{"compound": "C8H12Cd2O11", "space_group": "No. 2", "method": "r²SCAN+rVV10", "electron density of states mass [m_e]": 5.9, "effective density of conduction states at 300 K [per cm³]": 3.6e+20, "distance to the next conduction band [eV]": 0.00, "hole mass [m_e]": 5.9, "hole density of states mass [m_e]": 5.9, "effective density of valence states at 300 K [per cm³]": 3.6e+20}
{"compound": "BiF7Ge", "space_group": "No. 4", "method": "r2SCAN meta-GGA", "electron density of states mass [m_e]": 1.3, "effective density of conduction states at 300 K [per cm³]": 3.8e+19, "distance to the next conduction band [eV]": 0.58, "hole mass [m_e]": 1.3, "hole density of states mass [m_e]": 1.6, "effective density of valence states at 300 K [per cm³]": 5.2e+19}
{"compound": "Al2Cu2Se3Te", "space_group": "No. 5", "method": "r2SCAN meta-GGA", "electron density of states mass [m_e]": 0.17, "effective density of conduction states at 300 K [per cm³]": 1.8e+18, "distance to the next conduction band [eV]": 0.73, "hole mass [m_e]": 0.78, "hole density of states mass [m_e]": 0.89, "effective density of valence states at 300 K [per cm³]": 2.1e+19}
{"compound": "Br6Cs2NaTl", "space_group": "No. 225", "method": "r²SCAN+rVV10", "electron density of states mass [m_e]": 0.31, "effective density of conduction states at 300 K [per cm³]": 4.3e+18, "distance to the next conduction band [eV]": 4.25, "hole mass [m_e]": 1.9, "hole density of states mass [m_e]": 7.0, "effective density of valence states at 300 K [per cm³]": 4.7e+20}